Computed values

r²SCAN+SOC run on NdAgPb in P63mc (remark: The undoped crystal's own electrons and holes change the coefficient by 10 μV/K or more up to 10²⁰ per cm³ at 300 K, up to 10²⁰ at 600 K and up to 10²⁰ at 900 K, and the second set's often at heavier doping and lower temperature too. Those values, of which some even have their sign reversed, hang on the overlap, and on giving electrons and holes the same relaxation time. r2SCAN can close a real gap. In the DFT code and without spin-orbit coupling, HSE06 gives these bands no gap) finished: undoped conductivity over relaxation time (300 K) = 44 ×10¹⁸ per Ω m s, undoped conductivity over relaxation time (600 K) = 44 ×10¹⁸ per Ω m s, undoped conductivity over relaxation time (900 K) = 47 ×10¹⁸ per Ω m s